Computed values

formula  space group  case  method  barrier for electrons from GaN by HSE06 [eV]  barrier for holes from GaN by HSE06 [eV]  limiting barrier from GaN by HSE06 at the most stable face [eV]
La2O6Se(310) surface  C2/c, no. 15  against: GaN  band alignment (HSE06, as a correction to r2SCAN)  1.11  1.16  1.11